- PdAlO2 [R-3m]: DFT (PBE) cell volume V (hexagonal axes, 12 atoms) 128.3 Å³